compound & space group & case & theory & remark & result \\
\hline
CdxMn1−xSe (x = 0.5) & F-43m, no. 216 & statistically disordered mixed crystal & r2SCAN+rVV10 & - & ΔE_f -0.8 eV per atom \\
orthorhombic MgNZr3 & Pmmm, no. 47 & -2.4% (100) biaxial strain & HISS & - & calculated bandgap energy 0.0 eV \\
triclinic C17H13FO2 & P-1, no. 2 & - & r2SCAN+rVV10 & - & hull distance 211 meV per atom; cohesive energy 5.26 eV per atom; crystal density 1.47 g/cc \\
trigonal Hf2N2S & P-3m1, no. 164 & holes & HSE06 with spin–orbit coupling & - & S at carrier concentration 1e+18 cm⁻³ and T = 300 K 389 uV/K; S at carrier concentration 1e+19 cm⁻³ and T = 300 K 201 uV/K; S at carrier concentration 1e+20 cm⁻³ and T = 300 K 67 uV/K \\
I-42d CdSiAs2 (101) on an I-42d CuInSe2 (101) substrate & - & - & r2SCAN+rVV10 & this method missed its lab check & valence band offset E_v(CdSiAs2) − E_v(CuInSe2) 0.04 eV; conduction band offset E_c(CdSiAs2) − E_c(CuInSe2) 1.14 eV \\
tetragonal ordered RbLiSe0.5Te0.5 & P4mm, no. 99 & - & DD-r2SCANH & - & calculated lowest direct bandgap 4.106 eV \\
(01-15) rhombohedral Al2CNOSc surface & R3m, no. 160 & - & DFT-r2SCAN & may be polar & E_surf 2.3 J/m^2 \\
monoclinic ordered NiGe0.25Si0.75 & P21/m, no. 11 & - & DFT-r2SCAN & - & root mean square displacement (RMSD) of Ni along the crystallographic a axis at 298 K 0.065 angstrom; r.m.s. amplitude of vibration of nickel parallel to the b axis at 298 K 0.076 angstrom; u_rms,∥c(Ni, 298 K) 0.066 angstrom; root mean square displacement (RMSD) of Ge along the crystallographic a axis at 298 K 0.068 angstrom; r.m.s. amplitude of vibration of germanium parallel to the b axis at 298 K 0.069 angstrom; u_rms,∥c(Ge, 298 K) 0.070 angstrom \\
MgCu2-type Ni2Sc & - & - & DFT-r2SCAN & - & per-axis rms displacement of Sc atoms from equilibrium at 0 K 0.048 angstrom; per-axis rms displacement of Ni atoms from equilibrium at 0 K 0.042 angstrom \\
trigonal IrO6SbSr & P-31c, no. 163 & - & DFT-r2SCAN & - & B_0 102 GPa \\
orthorhombic AgRhS4Sn & Imma, no. 74 & temperature: 600 K & DFT-r2SCAN & - & size of cubic forces relative to harmonic forces in per cent for classical thermal motion 23; percentage share of four-phonon interactions in the scattering of heat-conducting phonons 13; coherence contribution to lattice thermal conductivity in percent 9 \\
tetragonal O4SnTi & I-4m2, no. 119 & - & HSE06+BSE & - & lowest direct exciton binding energy 0.777 eV; RI at 589 nm (incl. excitons) 2.292 \\